Calculated properties

Crystal, Symmetry, Method, Result
Al4PN3, P-43m, GGA-PBEsol, cell volume V 100.9 Å³; number of formula units Z 1
Al2ZnSe3S, R-3m, r2SCAN+rVV10, cell volume V (hexagonal axes) 845.9 Å³; number of atoms in the cell 42; volume per atom 20.14 Å³